| Formula | Symmetry | Theory | Width of the hyperbolic region [eV] | Average interband contribution to Im(ε) in the 800–2500 nm range |
|---|---|---|---|---|
| InGa2Sn2 | I4/mmm | r²SCAN | 0.00 | 57 |
| ordered Cu3In0.5Al0.5 | Pmm2 | r²SCAN | 0.00 | 21 |
| Ag6Ga5 | C2/m | r²SCAN | 0.00 | 70 |
| LaY3Al8 | R3m | r²SCAN | 0.00 | 38 |
| CaPd4In2Al | R-3m | r²SCAN | 0.00 | 21 |
| LaBi2RuO8 | Cmmm | r²SCAN | 0.15 | 6.8 |
| CaCo2Ga2 | I4/mmm | r²SCAN | 0.00 | 39 |
| Nb2WRh | P4/mmm | r²SCAN | 0.00 | 49 |
| Ba2SrCaPd | P4/mmm | r²SCAN | 0.00 | 25 |
| La4Bi2AsSe | P2/m | r2SCAN+rVV10 | 0.00 | 2.5 |
| Ba2Pt3AuIn4 | P-4m2 | r²SCAN | 0.00 | 37 |
| NiCoSe4 | P2/m | r2SCAN+rVV10 | 0.00 | 28 |
| Y2PdPt3In2 | P3m1 | r²SCAN | 0.00 | 36 |
| Ca4Ni2Ga3 | C2/m | r²SCAN | 0.00 | 35 |
| CaPd2Ag10 | Fmmm | r²SCAN | 0.00 | 32 |
| Ag2Al13 | P-1 | r²SCAN | 0.00 | 77 |
| BaPd2In9 | P6/mmm | r²SCAN | 0.00 | 64 |
| CaBe2Ge2-type LaPt2Ge2 | - | r²SCAN | 0.00 | 33 |
| Sc6Pt5Ge | P2/m | r²SCAN | 0.00 | 36 |
| AuSn4Sb2 | C2/m | r2SCAN+rVV10 | 0.00 | 38 |
| La2PdAl | P4/mmm | r²SCAN | 0.00 | 34 |
| Zr3IrAl3 | Cmcm | r²SCAN | 0.00 | 33 |
| LiCa2Rh3 | R-3m | r²SCAN | 0.10 | 31 |
| CaPtSi2 | Cmcm | r²SCAN | 0.00 | 21 |